Computed values

PuSrO5 (C2/c) was studied in DFT-r2SCAN, where its electron band mass equals 23.00 m0.

FeBa3SbO7 (I4mm) was studied in r2SCAN+U, where its electron band mass equals 0.75 m0.

Within DFT (LDA), Y2C3N6 (C2/m) is found to have an electron band mass of 0.78 m0.

Sc2Sr2BaO6 (I4/mmm) was studied in DFT-r2SCAN, where its electron band mass equals 1.10 m0.

Sr3V2O8 (strontium orthovanadate) (R-3m) was studied in r2SCAN-L, where its electron band mass equals 2.20 m0.

Within DFT-r2SCAN, CaAg2SiSe2S2 (C2) is found to have an electron band mass of 0.25 m0.

Mg3Se2Te (Imm2) was studied in MS2, where its electron band mass equals 0.22 m0.

Ta4Ti4Ba3O21 (C2/c) was studied in DFT-r2SCAN, where its electron band mass equals 0.83 m0.

Within DFT-PBEsol, ZnSiSbAs (Pc) (2 + 2 superlattice) is found to have an electron band mass of 0.06 m0.

Within r2SCAN+rVV10, TlHCl4 (C2/c) is found to have an electron band mass of 0.91 m0.

Within LDA+SOC, zinc-blende beryllium telluride (+1.6% biaxial strain in the (111) plane, other dimensions held) is found to have an electron band mass of 0.36 m0.

ordered Sr0.5Ca0.5I0.75Br1.25 (Cm) was studied in rVV10, where its electron band mass equals 0.44 m0.

Co2Sr3O4Cl2 (I4/mmm) was studied in r2SCAN+U, where its electron band mass equals 2.10 m0.

Within DFT-r2SCAN, ZnCdMgSe3 (R3m) is found to have an electron band mass of 0.15 m0.

Lu5KS8 (C2/m) was studied in r2SCAN+rVV10, where its electron band mass equals 0.56 m0.

LuLiS2 (I41/amd) was studied in mTASK, where its electron band mass equals 0.37 m0.

Within DFT-PBEsol, Cd3Te2Cl2 (I213) is found to have an electron band mass of 0.18 m0.

Within DFT-r2SCAN, ScYOSe2 (P4/nmm) is found to have an electron band mass of 0.42 m0.

LiCrV(P2O7)2 (P1) was studied in r2SCAN+U, where its electron band mass equals 5.50 m0.

Within r2SCAN+U, kalsilite-type FeKSiO4 is found to have an electron band mass of 26.00 m0.

CoSb2O6 (cobalt antimonate) (P-31m) was studied in N12 (remark: doubtful), where its electron band mass equals 6.87 m0.

Within DFT-r2SCAN, KHCO2 (potassium formate) (Cmcm) is found to have an electron band mass of 2.00 m0.

A sheet of CdCa2I6 (P-31m) (2 layers) was studied in rVV10 (remark: doubtful), where its electron band mass equals 0.46 m0.

Within TASK, Bi3Ga2AlRb3H3 (R3) is found to have an electron band mass of 0.06 m0.